Computed values

Compound & Space group & Method & Unit cell volume (16 atoms) [Å³] \\
\hline
LiHfPd2 & Fm-3m & SCAN & 249.0 \\